Simulation summary

At the r2SCAN+rVV10 with HSE06 band edges level, cubic BaS(100) with a cubic ZnS(110) overlayer shows a valence band step from BaS to ZnS of -0.26 eV and a conduction band step from BaS to ZnS of 0.08 eV. According to r2SCAN, ordered CuGa0.5Al0.5S2 in I-4 has an average net Bader charge per Cu atom of 0.53 e, an average net Bader charge per Ga atom of 1.31 e, an average net Bader charge per Al atom of 2.33 e and an average net Bader charge per S atom of -1.17 e. At the r2SCAN+rVV10 shifted to the HSE06 gap level, C6H9ClN4O5 in P-1 shows an E_onset (direct absorption, α = 1/μm) of 4.46 eV, a theoretical blueshift of the absorption onset from the bandgap of 0.04 eV, an E_onset (direct absorption, α = 10/μm) of 5.23 eV, a coefficient of direct absorption for 589 nm light of 0.00 per μm and a theoretical maximum power conversion efficiency of a 0.5 μm thick solar cell from direct absorption of 0.0 %. At the r2SCAN level, the 119Sn nuclear gamma resonance (NGR) spectrum of SnAg4Y3S8 in R-3m shows a Sn Mössbauer isomer shift with respect to CaSnO3 or SnO2 of 2.76 mm/s, a QS(Sn) of -0.06 mm/s, a V_zz(Sn) of 0.73 ×10²¹ V/m² and a quadrupole asymmetry parameter for tin of 0.00. According to r2SCAN with spin–orbit coupling, Rh2CaSi2 in I4/mmm (remark: The undoped crystal's own electrons and holes change the coefficient by 10 μV/K or more up to 10²¹ per cm³ at 300 K, up to 10²¹ at 600 K and up to 10²¹ at 900 K, and the second set's often at heavier doping and lower temperature too. Those values hang on the overlap, and on giving electrons and holes the same relaxation time. HSE06 gives these bands no gap) has a n_i(300 K) of 5.8e+21 cm^-3, a n_i(600 K) of 5.8e+21 cm^-3 and a n_i(900 K) of 5.9e+21 cm^-3. According to r2SCAN, TaNb4V in P-3m1 has a Fermi-level density of states g(E_F) in the presence of SOC of 1.03 per eV per atom and a cohesive energy including spin-orbit coupling of 6.24 eV/atom. At the r2SCAN+rVV10 level, La6Sb3As2P in C2/m shows a solar absorptance of an opaque sample of 63 %, a visible light transmittance of a 10 nm film of 46 %, a hyperbolic bandwidth of 0.00 eV and a ⟨ε_2^inter⟩ (800–2500 nm) of 11. At the r2SCAN level, alpha-Hf2O(PO4)2 in C2/m (at 300 K) shows a phonon frequency at 50% of cumulative κ_lat (grain size 100 nm) of 72 cm-1 and a phonon frequency at 90% of cumulative κ_lat (grain size 100 nm) of 176 cm-1. According to r2SCAN, Ho3Au3Sb4 in I-43d (at 300 K) has a cubic anharmonic force as a percentage of the harmonic force at classical thermal displacements of 20, a percentage contribution of four-phonon processes to the scattering of heat-carrying phonons of 5 and a coherences' conductivity κ_C as a percentage of total lattice thermal conductivity of 9. According to r2SCAN, ZnCaSr2Ba in P4/mmm has a μ_0M_s of 0.004 T and a spin polarization at E_F of 46 %. At the r2SCAN level, Ag2Ru2O7 in C2/m shows a convex hull distance ΔE_hull of 40 meV per atom, a cohesive energy of the solid of 4.17 eV/atom and a density of 5.21 g/cm^3. At the r2SCAN level, a ZnSr2AsN(100) slab in P2_1/m (SrN-terminated, with Sr beneath) shows an empty surface state depth below E_C of 0.23 eV and a direction-averaged surface stress (tensile positive) of 1.3 N/m. At the r2SCAN+rVV10 with HSE06 band edges level, P vacancy in CuAlP2Se6 in R3 (site 3a at 0 0 0.78, in the growth that favours it most) shows a ΔE_f(q = +1) with the Fermi energy at the VBM of 0.37 eV and a ΔE_f(q = -2) with the Fermi energy at the VBM of 4.50 eV. At the r2SCAN level, Hf2WMn3 in R-3m shows a PDOS(E_F) of hafnium 5d orbitals per eV per atom of Hf of 0.28, a PDOS(E_F) of tungsten 5d orbitals per eV per atom of W of 0.35 and a PDOS(E_F) of manganese 3d orbitals per eV per atom of Mn of 0.41. According to HSE06, a Ba3SiO5(101) slab in I4/mcm (terminated by half a plane of O, with O and Ba beneath, from the bulk band edges) has a surface ionization potential (IP) of 5.06 eV. At the r2SCAN+U level, the (1-10) surface of FeVO4·H2O in P-1 (ending in H (out of H2O) over OH (out of H2O) and O, from the bulk band edges) shows a surface ionization potential (IP) of 7.50 eV.